Formula  Space group  Functional  Remark  Total spin moment [μB per formula unit]
barium magnesium fluoride  Cmc21  DFT-r2SCAN  -  0.00
MnCo2Al3  Cmmm  PBEsol+SOC  not the ground state  0.00
K2AgRuF6  Fm-3m  DFT-PBEsol  another spin order may be lower  1.0
HfZrCoSi2  I-4m2  DFT-PBEsol  doubtful: it relaxed to a cell whose proportions differ from the given one's by over 8%; another spin order may be lower  0.94
Nd2CBr2  P-3m1  r2SCAN+rVV10  4f moments left out  0.00
DyS  Fm-3m  DFT-PBE  4f moments left out  0.00
HeLu12N6  P-6m2  DFT-r2SCAN  the magnetic order is undecided  2.50
Ti6Ga2O  Fm-3m  DFT-r2SCAN  -  0.00
elpasolite Cs2NaTbCl6  -  PBEsol+U+D3(BJ)  other calculations of this phase find no net moment  6.0
WReSe2Te2  P3m1  rVV10  another spin order may be lower  0.68
gallium(III) oxide  Cc  DFT-r2SCAN  -  0.00
PrRe2B6  Immm  DFT-PBE  4f moments left out  0.00
Ta2OsIr  I4/mmm  DFT-PBE  -  0.00
La4AsO2  C2/m  r2SCAN+rVV10  -  0.26
K2Zn7Sn2As8  P-4m2  r2SCAN+rVV10  -  0.00
Li4Co3O2(PO4)2  C2  r2SCAN+U  -  0.00
AgS2  P21/c  r2SCAN+rVV10  -  0.00
TiWO5  P4/nmm  r2SCAN+rVV10  -  0.00
FeSb2O6  P42/mnm  DFT-r2SCAN  -  4.14
TiCo3B2  P6/mmm  DFT-r2SCAN  -  0.00
HoSeH  P-6m2  DFT-PBEsol  not the ground state  3.94
strontium cobalt tungstate  Fm-3m  LDA+U  another spin order may be lower  3.0
double perovskite Mn2CrSbO6  -  r2SCAN+U  -  0.00
CrVCN  P4/mmm  DFT-PBEsol  doubtful; another spin order may be lower  0.98
CrMn12Ni3Si26  P1  DFT-r2SCAN  the magnetic order is undecided  0.00
Bi7SbSi6O24  R3  DFT-HSE06  -  0.00
Na3GaO2(O2)  P-1  DFT-r2SCAN  -  0.00
Ga2BiSb  I-42d  r2SCAN+rVV10  -  0.00
CaUSb2  R-3m  DFT-r2SCAN  -  0.00
FrTlSnBr6  F-43m  HSEsol  -  0.00
tantalum diarsenide  Immm  DFT-r2SCAN  -  0.00
Sc16Mo7PoO48  Fmmm  r2SCANh  -  0.00